First-principles data

With HSEsol, we obtain for shcherbinaite (V<sub>2</sub>O<sub>5</sub>) a conventional cell volume of 177.4 Å³ and a number of atoms in the cell of 14.